First-principles data

Bi₂₅GaO₃₉ (#1), oxygen monovacancy, site 1a at 0.97 0.59 0.1 | DD-RSH-CAM (remark: further charges may be stable) | (0/2+) charge transition level above the VBM 3.33 eV | (0/2+) charge transition level below the CBM 0.71 eV